tetragonal yttrium disilicide (001) on magnesium aluminate (100)
functional: r2SCAN+rVV10
shortest nearest-neighbor distance across the interface: 2.18 Å